With r²SCAN, we obtain for rhombohedral GaCdPS [R3m, no. 160] an average ħω_LO of 40 meV.
With r²SCAN, we obtain for monoclinic NaP4N7 [C2/c, no. 15] an average ħω_LO of 99 meV.
With r2SCAN+rVV10 and r2SCAN, we obtain for BaYCuTe2Se [Cmcm] an average ħω_LO of 21 meV.
With r²SCAN, we obtain for Mg3NF3 [Pm-3m] an average ħω_LO of 73 meV.